DFT results

Compound, Space group, Case, Theory, Remark, Result, observed
monoclinic CsCdTiCl6, C2, -, r²SCAN+U+rVV10 shifted to the HSE06 gap, -, refractive index in the long-wavelength limit 1.70; electronic part of the relative permittivity (εel) 2.89; refractive index n (λ = 589 nm) 1.73; birefringence in the long-wavelength limit 0.020; birefringence Δn at 589 nm 0.025; Abbe's number 27, -
Ba2NiO2F2, I4/mmm, -, GGA-PBEsol, -, N(E) within ~0.2 eV of EF 0.506 states/eV per atom; near-EF spin polarization -79.73 %; max. atomic spin moment ms 0.887 Bohr magnetons, -
trigonal Hf3VGa2N2, P3m1, -, r²SCAN with spin–orbit coupling, -, magnetocrystalline anisotropy constant -0.35 MJ/m³; magnetic anisotropy energy (MAE) -0.26 meV per magnetic atom, -
tetragonal Fe4CoRh3, P4/mmm, -, r²SCAN, -, unscreened intraband plasma energy 5.35 eV; minimum Drude plasma frequency over polarization directions 5.17 eV; solar-weighted absorptance of an optically thick sample 41 %; light transmittance τv of a 10 nm layer 17 %; hyperbolic bandwidth 0.00 eV; mean imaginary dielectric constant ε₂ due to interband transitions at wavelengths of 800 to 2500 nm 23, -
orthorhombic LaCuMg2S4, Cmcm, n-type carriers, r²SCAN with spin–orbit coupling, -, thermoelectric power at 600 K and a carrier density of 1e+18 cm⁻³ -503 uV/K; thermoelectric power at 600 K and a carrier density of 1e+19 cm⁻³ -308 uV/K; thermoelectric power at 600 K and a carrier density of 1e+20 cm⁻³ -132 uV/K; thermoelectric power at 600 K and a carrier density of 1e+21 cm⁻³ -39 uV/K, -
trigonal POF3, P-3m1, -, r²SCAN+rVV10, -, volume 13.9 Å3/atom, -
trigonal RuIr2, P-3m1, -, PBEsol+DMFT, -, maximum PM-phase persistent d-shell moment 0.123 Bohr magnetons; maximum instantaneous local moment of a d shell 1.578 Bohr magnetons; quasiparticle mass enhancement factor m*/mb 1.081, -
rhombohedral Fe7Cr6, R-3m, +2% (0001) biaxial strain, r²SCAN, -, N(E) within ~0.4 eV of EF 1.015 states/eV per atom; near-EF spin polarization 21.90 %; max. atomic spin moment ms 3.452 Bohr magnetons; strain energy 5.373 meV per atom; avg. in-plane stress (+ = tension) 3.663 GPa, -
orthorhombic FeB4, Immm, -, r²SCAN, -, worst-axis ρ0λ 27.8 ×10⁻¹⁶ Ω m², -
triclinic Tl2GaNp3O12, P-1, -, r²SCAN+U, -, mean net atomic charge of Tl from Bader analysis 0.84 e; mean net atomic charge of Ga from Bader analysis 2.07 e; mean net atomic charge of Np from Bader analysis 2.91 e; mean net atomic charge of O from Bader analysis -1.04 e, -
2-MnP4, -, -, r²SCAN, -, "calculated smallest direct band-gap energy Eg,dir 0.54 eV", "MnP4 (monoclinic 8-layer (8L), C2/c): band gap 0.28 eV (single crystal, thermal gap, twice the resistivity activation energy, resistivity vs temperature)"
monoclinic LaTh2Sb3Te, Cc, (10-1) face, r²SCAN+rVV10, may be polar, surface formation energy 1.04 J/m2, -
cubic Ba2SbAsO6, Fm-3m, -, GGA-PBEsol, -, arithmetic mean of the Voigt and Reuss shear moduli 72.79 GPa; E_Hill 186.6 GPa; Hill-averaged Poisson ratio 0.281; polycrystalline longitudinal sound velocity 5.939 km s⁻¹; transverse acoustic velocity vT in polycrystalline form 3.275 km s⁻¹; elastic-constant Debye temperature TD 452.1 K, -
orthorhombic HfV3O8, Immm, -, GGA-PBEsol, -, volume 10.3 Å3/atom, -
rhombohedral ordered Ga0.5Al0.5Sb, R3m, -, r²SCAN+rVV10 and r²SCAN, -, electron Fröhlich coupling constant 0.038; electron polaron binding energy 1.2 meV; polaron mass for electrons 0.064 m_e; hole Fröhlich coupling constant 0.087; hole polaron binding energy 2.9 meV; polaron effective mass mp* (holes) 0.37 m_e, -
trigonal BiSb2Te3, P-3m1, "bismuth–antimony anti-site defect pair, charge: 0", r²SCAN+rVV10, -, total energy change on exchanging the positions of two nearby atoms -0.01 eV, -